DFT results

Formula, Symmetry, Theory, Result
AgCuAlF₆, C2/c, r²SCAN+U, unit cell volume (36 atoms) 470.9 Å³; volume per atom 13.08 Å³
KCuF₄, Cmcm, HSE06 hybrid DFT, unit cell volume 353.0 Å³; number of atoms in the cell 24
ordered Mg₀.₅Cd₀.₅Se, P4̄m2, BLYP, unit cell volume (8 atoms) 240.3 Å³
rocksalt lanthanum antimonide, -, LAK, unit cell volume 296.6 Å³; number of atoms in the cell 8; volume per atom 37.08 Å³
KNa₂OsO₅, Immm, r2SCAN meta-GGA, conventional cell volume 242.6 Å³; number of atoms in the cell 18; volume per atom 13.48 Å³
VTa₂, I4/mmm, PET-OMat-S (machine-learned potential), cell volume V (6 atoms) 100.3 Å³; volume per atom 16.72 Å³
V₃Zn, Pm3̄n, r2SCAN meta-GGA, conventional cell volume 110.2 Å³; number of atoms in the cell 8; volume per atom 13.78 Å³
Li₂LuYFe₂H₁₂, P4̄m2, r2SCAN meta-GGA, volume of the conventional unit cell 141.7 Å³; number of formula units Z 1
TaNb₂N₃, Immm, DFT (PBE), volume of the conventional unit cell 129.8 Å³; number of formula units Z 2; volume per atom 10.81 Å³
Sr₂RhAs, Cmcm, r2SCAN meta-GGA, cell volume (16 atoms) 392.3 Å³; volume per atom 24.52 Å³
α-iron disilicide, -, rev-vdW-DF2, cell volume V (Z = 1) 37.50 Å³; volume per atom 12.50 Å³
FeCo2B4, Immm, PET-OMat-S (machine-learned potential), volume of the conventional unit cell 106.6 Å³; number of formula units Z 2; volume per atom 7.612 Å³
NiAs-type vanadium monosulfide, -, DFT (PBEsol), unit cell volume (4 atoms) 51.12 Å³; volume per atom 12.78 Å³
Sc(ClO₄)(SO₄), Fmm2, PBE0, cell volume 639.3 Å³; number of formula units Z 4
Ti₂FeH₂, I4/mmm, DFT (PBEsol), cell volume (Z = 2) 91.70 Å³; volume per atom 9.170 Å³
LuIn2Te2S2, Cm, HISS, unit-cell volume 398.6 Å³; number of formula units Z 2
UAsSb, P4/nmm, r2SCAN meta-GGA, unit-cell volume (Z = 2) 149.4 Å³
NaCl-type thorium monocarbide, -, DFT (PBEsol), cell volume (Z = 4) 148.4 Å³
PbSiS₃, Cmce, r2SCAN meta-GGA, volume of the unit cell (Z = 8) 1057 Å³; volume per atom 26.42 Å³
LaLuTa₂N₄O₂, Fmm2, MACE-MPA-0 (machine-learned potential), unit-cell volume 511.6 Å³; number of atoms in the cell 40
VRh₂Ga, P4/mmm, AM05, cell volume (Z = 1) 53.01 Å³; volume per atom 13.25 Å³
YbMg₂Sb₂, P3̄m1, MACE-MPA-0 (machine-learned potential), volume of the conventional unit cell 144.4 Å³; number of atoms in the cell 5
Co, Im-3m, revPBE, cell volume 22.79 Å³; number of atoms in the cell 2
TaPd₂, Cmcm, r2SCAN meta-GGA, volume of the unit cell (12 atoms) 189.4 Å³
Nb₂CrPd₉, P4/mmm, r2SCAN meta-GGA, cell volume (12 atoms) 182.3 Å³
MoTa₂V₃C₃, P3m1, r²SCAN+SOC, cell volume (Z = 1) 108.9 Å³; volume per atom 12.10 Å³
N₂OBr, R3̄m, DFT-LDA, "unit-cell volume (hexagonal axes, 24 atoms) 325.0 Å³"
α-calcium pentafluoroaluminate, -, HSE06 hybrid DFT, volume of the conventional unit cell 371.7 Å³; number of atoms in the cell 28
ordered HgI₀.₅Br₁.₅, Pmc2₁, r²SCAN+rVV10, volume of the conventional unit cell 403.3 Å³; number of atoms in the cell 12
ordered Mg₀.₅Zn₀.₅S, Pm, r2SCAN meta-GGA, volume of the conventional unit cell (4 atoms) 84.14 Å³
SrMg4Pd2, P42/mnm, r²SCAN+rVV10, cell volume (Z = 2) 303.1 Å³; volume per atom 21.65 Å³
Ga₄PAsSb₂, P4̄m2, HISS+SOC, unit cell volume 196.7 Å³; number of atoms in the cell 8